Compound & Space group & Theory & Result \\
\hline
PbGe2 & P-6m2 & PBE & cell volume (12 atoms) 359.9 Å³ \\
Y2Ir2Si & C2/m, No. 12 & r2SCAN & cell volume (Z = 4) 395.0 Å³; volume per atom 19.75 Å³ \\
Cs4PdSn4 & P42/n, No. 86 & PBE & cell volume (18 atoms) 831.6 Å³ \\
BaBiSbB2O7 & R3, No. 146 & PBEsol+D3(BJ) & cell volume (hexagonal axes, Z = 3) 495.5 Å³; volume per atom 13.76 Å³ \\
Eu4Sn3S2Te5 & Cm, No. 8 & PBEsol & cell volume (Z = 2) 836.7 Å³; volume per atom 29.88 Å³ \\
TiSn3S6Se2 & C2, No. 5 & PBEsol & cell volume (Z = 2) 554.8 Å³; volume per atom 23.12 Å³ \\
ZnGaPO & P3, No. 143 & r²SCAN+rVV10 & cell volume 761.8 Å³; number of formula units Z 12 \\
W4As3S8 & P-3, No. 147 & vdW-DF-cx & cell volume 600.3 Å³; number of atoms in the cell 30 \\
SrCo2O4 & P21/m & r²SCAN+U & cell volume 154.7 Å³; number of atoms in the cell 14 \\
SrCo(TeO3)2 & P21, No. 4 & r²SCAN+U & cell volume (20 atoms) 301.0 Å³ \\
Ca3La2Ag3ScF18 & P3 & PBE0 & cell volume (27 atoms) 360.7 Å³; volume per atom 13.36 Å³ \\
NbSi2C3 & P63mc & MACE-MPA-0 (machine-learned potential) & cell volume (Z = 2) 142.1 Å³ \\
Eu2ReTc3 & P63/mmc & PBE+U & cell volume (12 atoms) 231.1 Å³; volume per atom 19.26 Å³ \\
Gd2NCl3 & Ibam & PBE & cell volume (Z = 4) 543.1 Å³ \\
Ge4S5TeSe2 & Cm & PBEsol & cell volume (24 atoms) 500.2 Å³ \\
LiAgF4 & P21/c, No. 14 & PBEsol & cell volume (24 atoms) 321.2 Å³; volume per atom 13.38 Å³ \\